Calculated properties

Within DFT (PBEsol), Au7In2Ga2 (space group C2/m) (remark: without LO-TO splitting) is found to have a maximum zone-center phonon frequency (no LO-TO splitting) of 195 cm⁻¹.
Within r2SCAN meta-GGA, Ge1 Ta2 V3 (space group R3̄m, #166) is found to have a reflectance (λ = 450 nm) of 54 %, a reflectance (λ = 550 nm) of 60 %, a reflectance (λ = 633 nm) of 57 % and a reflectance (λ = 650 nm) of 56 %.
Mg(AsF6)2 (space group P-1) was studied in r2SCAN+rVV10, where its elastic stiffness constant C24 equals 0.7 GPa, its elastic stiffness constant C25 equals 0.5 GPa, its elastic stiffness constant C26 equals 1.1 GPa, its elastic stiffness constant C34 equals -0.8 GPa, its elastic stiffness constant C35 equals -3.8 GPa and its elastic stiffness constant C36 equals 2.6 GPa.
Ge1 Mn1 Y1 (space group Pnma, #62) was studied in r2SCAN meta-GGA, where its root-mean-square displacement of Y along one axis at 298 K equals 0.076 Å, its root-mean-square displacement of Mn along one axis at 298 K equals 0.086 Å and its root-mean-square displacement of Ge along one axis at 298 K equals 0.081 Å.
S4 Sn1 W1 (space group P6̄m2, #187) was studied in HSE06+D3(BJ), where its lowest optical phonon frequency at Γ (imaginary shown as negative) equals -34.17 cm⁻¹.
Al2 As16 Ge7 Zn7 (space group P4̄, #81) (NM calculation) was studied in HSE06 hybrid DFT, where its theoretical electronic band gap equals 0.94 eV.
Within r2SCAN meta-GGA, Hf5 Mn1 Zn4 (space group P4/mmm, #123) is found to have an intrinsic resistivity at 300 K of 32.0 μΩ cm.
Within PET-OMat-S (machine-learned potential), Ca2Pd3Si (space group R-3m) (+2% biaxial strain in the (11-20) plane) is found to have a lowest optical phonon frequency at Γ (imaginary shown as negative) of 78.89 cm⁻¹.
Al1 Nb1 W1 (space group Imma, #74) was studied in SCAN, where its N(E) within ~0.4 eV of E_F equals 0.625 states/eV per atom.
Within r2SCAN meta-GGA, Mo5 W7 (space group Cmmm, #65) is found to have a unit-cell parameter a of 6.328 Å, a b of 18.93 Å and a lattice parameter c of 3.164 Å.
The point defect Mg_Zr in Mg1 N2 Zr1 (space group R3̄m, #166) was studied in r2SCAN with HSE06 band edges (remark: further charges may be stable), where its trap level E_t − E_v (0/−1) equals 0.01 eV, its trap depth E_c − E_t (0/−1) equals 2.04 eV, its trap level E_t − E_v (−1/−2) equals 0.02 eV and its trap depth E_c − E_t (−1/−2) equals 2.02 eV.
amorphous Sb7Ge5Se88 was studied in r2SCAN with HSE06's shift (remark: a learned potential made the glass), where its n(1550 nm) equals 2.818.